Task: estimate the DFT-r2SCAN result for NiPd2RuSi4 in Pm, no. 6 (+1% uniaxial strain along [010]).
Answer: volume 13.7 Å³ per atom

Q: What does DFT-r2SCAN give for V3SnS6 in P6_3/mcm, no. 193?
A: The elastic constant (C11) is 132 GPa, the elastic constant (C12) is 24.4 GPa, the elastic constant (C13) is 20.0 GPa, the elastic constant (C33) is 93.8 GPa and the elastic constant (C44) is 28.5 GPa.

Task: estimate the DFT-r2SCAN result for Ni2BaGe in Pmmn, no. 59.
Answer: shear modulus 24.6 GPa, Young's modulus 65.6 GPa, Poisson ratio 0.33, density 6.63 g/cm³, hydrostatic bulk modulus 64.6 GPa and universal anisotropy index 2.6

Task: estimate the r2SCAN+U+rVV10 result for Cs2AgMnCl5 in Cmc21.
Answer: nearest neighbours (Mn–Cl) 2.43 Å, nearest neighbours (Ag–Cl) 2.51 Å and nearest neighbours (Cs–Cl) 3.32 Å